With r2SCAN meta-GGA, we obtain for Mg4NiBi (#15) a width of the photon-energy range with hyperbolic dispersion of 0.00 eV and an average interband dielectric loss factor ε″ over the 800–2500 nm band of 31.